DFT results

According to r²SCAN+D3(BJ), W3TiSe8 (P-6m2) has a cell volume V of 250.3 Å³ and a number of formula units Z of 1.
According to rev-vdW-DF2, SnWS2Te2 (No. 156) has a cell volume V (6 atoms) of 141.5 Å³.
According to rVV10, chromium diselenide (No. 166) has a unit cell volume (hexagonal axes) of 193.0 Å³ and a number of formula units Z of 3.
At the PET-OMAD-S (machine-learned potential) level, Mg2La4Ir5RhGa8 (No. 121) shows a conventional cell volume (Z = 2) of 766.7 Å³.
According to SG4, Cd2Zn3Ga3 (No. 155) has a unit cell volume (hexagonal axes) of 420.8 Å³, a number of atoms in the cell of 24 and a volume per atom of 17.53 Å³.
According to r²SCAN+rVV10, Fr2Se2 (No. 189) has a unit-cell volume (Z = 3) of 544.1 Å³ and a volume per atom of 45.34 Å³.
According to r²SCAN, ScIrPtZn (No. 47) has a volume of the unit cell of 60.84 Å³ and a number of formula units Z of 1.
At the r²SCAN level, Mg4NbS4O (No. 8) shows a unit cell volume of 317.5 Å³ and a number of formula units Z of 2.